PET-OMat-S (machine-learned potential) run on Nb₄CoAg₂ (Cmmm, #65) finished: unit-cell volume = 237.0 Å³, number of formula units Z = 2
PBEsol run on NbMnB₂ (Amm2, #38) finished: unit-cell volume (8 atoms) = 78.11 Å³
PBEsol run on B₅N₄Sb (I-4, #82) finished: cell volume (Z = 2) = 157.1 Å³, volume per atom = 7.856 Å³
MACE-MPA-0 (machine-learned potential) run on Ti3Co2NiSi3 (Amm2) finished: volume of the conventional unit cell (Z = 2) = 234.7 Å³
rSCAN run on SnGe5 (Imm2) finished: cell volume = 298.5 Å³, number of formula units Z = 2
r²SCAN run on Hf₂PbC MAX phase finished: cell volume = 143.6 Å³, number of atoms in the cell = 8
r²SCAN run on La4PdTl12 (P4/mmm) finished: unit cell volume = 474.3 Å³, number of formula units Z = 1
PBEsol run on Li₈WO₆ (R-3, #148) finished: cell volume V (hexagonal axes) = 382.1 Å³, number of atoms in the cell = 45
r2SCAN+SOC run on Sc4Se3STe2 (C2) finished: unit cell volume = 531.4 Å³, number of formula units Z = 2, volume per atom = 26.57 Å³
Stillinger-Weber (force field) run on Cd₃Hg₂Te₅ (R3m, #160) finished: unit-cell volume (hexagonal axes) = 1016 Å³, number of formula units Z = 3
WC run on L10 NiCo (P4/mmm) finished: cell volume V = 20.88 Å³, number of formula units Z = 1
PBE run on Ba2AlTaO6 (P4/mmm) finished: unit cell volume (Z = 1) = 131.6 Å³, volume per atom = 13.16 Å³
r²SCAN run on HB3O5 (Pca21) finished: cell volume V (36 atoms) = 259.6 Å³, volume per atom = 7.210 Å³
rigid-ion Morse (force field) run on CaZrO₃ (R-3c, #167) finished: unit-cell volume (hexagonal axes) = 397.7 Å³, number of formula units Z = 6
r²SCAN run on Sc₄Ni₂In₃Si (Pmm2, #25) finished: cell volume (20 atoms) = 378.0 Å³, volume per atom = 18.90 Å³
r2SCAN+rVV10 run on RbPa₂Br₈ (P-1, #2) finished: volume of the unit cell = 388.7 Å³, number of formula units Z = 1, volume per atom = 35.34 Å³